First-principles data

Formula & Symmetry & Theory & Remark & Result \\
\hline
monoclinic TiPtSe$_{4}$ & C2/m & rVV10 & - & unit cell volume 537.1 Å³; number of formula units Z 4 \\
tetragonal Pt$_{2}$MnAl & I4/mmm & DFT-r2SCAN & - & unit cell volume 117.3 Å³; number of atoms in the cell 8; volume per atom 14.66 Å³ \\
CdZnSb3As & P41 & r2SCANh & - & unit cell volume (24 atoms) 745.4 Å³ \\
tetragonal Rb$_{2}$Cd$_{2}$PBi & P4mm & DFT-r2SCAN & - & unit cell volume (6 atoms) 191.4 Å³ \\
tetragonal HgCd$_{2}$S$_{2}$Se & I$\bar{4}$m2 & DFT (LDA) & - & unit cell volume 301.8 Å³; number of atoms in the cell 12; volume per atom 25.15 Å³ \\
triclinic K$_{4}$NiP$_{2}$S$_{8}$ & P$\bar{1}$ & DFT-r2SCAN & - & unit cell volume (Z = 1) 390.9 Å³; volume per atom 26.06 Å³ \\
tetragonal Mo$_{2}$Ni$_{11}$PdZn$_{2}$ & I4/mmm & DFT-r2SCAN & - & unit cell volume (32 atoms) 371.2 Å³ \\
monoclinic CeVO$_{3}$ & P2$_{1}$/m & r2SCAN+U & - & unit cell volume 480.4 Å³; number of atoms in the cell 40 \\
orthorhombic Ca$_{2}$SnTe$_{3}$ & Immm & DFT-PBEsol & - & unit cell volume (12 atoms) 378.3 Å³ \\
orthorhombic Pd$_{2}$GaSb & Pmn2$_{1}$ & DFT-PBEsol & - & unit cell volume (Z = 2) 139.4 Å³; volume per atom 17.43 Å³ \\
orthorhombic AgInTe$_{2}$ & Pca2$_{1}$ & SevenNet-l3i5 (machine-learned potential) & - & unit cell volume (Z = 4) 561.9 Å³ \\
ZrCu4Ag & F-43m & DFT-r2SCAN & - & unit cell volume 333.4 Å³; number of formula units Z 4 \\
orthorhombic TiTa$_{2}$Co$_{9}$ & Cmmm & PET-OMat-S (machine-learned potential) & - & unit cell volume (24 atoms) 283.7 Å³ \\
tetragonal LuMgSn & I4/mmm & r2SCAN+rVV10 & - & unit cell volume 288.6 Å³; number of formula units Z 4; volume per atom 24.05 Å³ \\
trigonal Co$_{2}$Al$_{3}$ & P$\bar{3}$m1 & MACE-MPA-0 (machine-learned potential) & - & unit cell volume (5 atoms) 68.47 Å³ \\
Y2Co6Al3B & P-6m2 & DFT-r2SCAN & doubtful & unit cell volume 165.1 Å³; number of atoms in the cell 12; volume per atom 13.76 Å³ \\